Computed values

Q: What does r2SCAN+rVV10 give for C5H2N4 (#29)?
A: The mean electron effective mass is 12.00 electron masses.

Q: What does HSE06 give for ordered In0.5Al0.5Se (#9)?
A: The mean electron effective mass is 0.25 electron masses.

Q: What does r2SCAN+rVV10 give for SnZnSSe (#156) (+3% biaxial strain parallel to (0001), zero out-of-plane strain)?
A: The mean electron effective mass is 0.16 electron masses.

Task: estimate the r2SCAN+U result for LiCrV(P2O7)2 (#1).
Answer: mean electron effective mass 4.90 electron masses

Q: What does r2SCAN+SOC give for ordered Cd0.25Zn0.75Se0.75Te0.25 (#8)?
A: The mean electron effective mass is 0.11 electron masses.

Task: estimate the r2SCAN result for RbAg3Zn4F12 (#204).
Answer: mean electron effective mass 0.45 electron masses

Q: What does r2SCAN+rVV10 give for Rb3FeSe4 (#5)?
A: The mean electron effective mass is 13.00 electron masses.

Q: What does AK13 give for ordered Sn0.5Ge0.5SSe (#8) (+2% biaxial strain parallel to (100), zero out-of-plane strain) (remark: doubtful)?
A: The mean electron effective mass is 0.60 electron masses.

Task: estimate the r2SCAN+rVV10 result for RbLiAc2S4 (Cmcm).
Answer: mean electron effective mass 0.67 electron masses

Task: estimate the r2SCAN+rVV10 result for C10H15N5O4 (#4).
Answer: mean electron effective mass 3.00 electron masses

Task: estimate the r2SCAN+U+rVV10 result for Tl2WCl6 (#139).
Answer: mean electron effective mass 1.60 electron masses

Q: What does r2SCAN+rVV10 give for LiBaHoTe3 (#63)?
A: The mean electron effective mass is 0.43 electron masses.

Task: estimate the LDA result for Hf2PbGeO8 (#65).
Answer: mean electron effective mass 0.26 electron masses

Q: What does PBEsol give for CsK2Br3 (#71)?
A: The mean electron effective mass is 0.37 electron masses.

Q: What does rVV10 give for C14H18Ag2Cl4N2 (#12) (+3% biaxial strain parallel to (001), zero out-of-plane strain) (remark: doubtful)?
A: The mean electron effective mass is 1.14 electron masses.

Q: What does r2SCAN+rVV10 give for UGeI6 (C2/m)?
A: The mean electron effective mass is 12.00 electron masses.

Q: What does WC give for GaAl2As3 (#156) (at the lattice parameters of GaAl2P3)?
A: The mean electron effective mass is 0.30 electron masses.

Task: estimate the HSEsol result for ordered InP0.8Sb0.2 (#8).
Answer: mean electron effective mass 0.07 electron masses

Q: What does r2SCAN+rVV10 give for La3CBr5 (#15)?
A: The mean electron effective mass is 1.50 electron masses.

Q: What does r2SCAN+U+rVV10 give for FeAuBrCl3 (P1)?
A: The mean electron effective mass is 16.00 electron masses.

Task: estimate the r2SCAN+U result for U3O6S2 (#38).
Answer: mean electron effective mass 16.00 electron masses

Task: estimate the r2SCAN result for Na4Sc3VSe8 (#166).
Answer: mean electron effective mass 3.60 electron masses

Q: What does HSE06 give for Pb4CdS5 (#87)?
A: The mean electron effective mass is 0.22 electron masses.

Experiment gives SiO2 (amorphous) an electron mass of 0.5 m_e (film, tunnelling effective mass, thermally grown thin oxide, Fowler-Nordheim tunnelling).
Task: estimate the r2SCAN result for SiO2 (silica) (#87).
Answer: mean electron effective mass 0.45 electron masses

Q: What does r2SCAN+U give for Pr2ZnMnO6 (#12)?
A: The mean electron effective mass is 1.20 electron masses.

Task: estimate the r2SCAN+rVV10 result for AgGaSiSe4 (#82).
Answer: mean electron effective mass 0.24 electron masses

Task: estimate the r2SCAN result for Ag2TiSiO5 (#129).
Answer: mean electron effective mass 0.56 electron masses

Q: What does r2SCAN+D3(BJ) give for ordered Sn0.75Si0.25SSe (#10)?
A: The mean electron effective mass is 0.38 electron masses.

Q: What does r2SCAN+rVV10 give for RbK5O3 (#12)?
A: The mean electron effective mass is 0.42 electron masses.

Task: estimate the LDA result for ordered Mg0.75Zn0.25Se0.5Te0.5 (#25).
Answer: mean electron effective mass 0.16 electron masses

Q: What does r2SCAN+rVV10 give for SrYAuSe3 (#11)?
A: The mean electron effective mass is 0.32 electron masses.

Q: What does LAK give for MgCd2SSe2 (#156)?
A: The mean electron effective mass is 0.24 electron masses.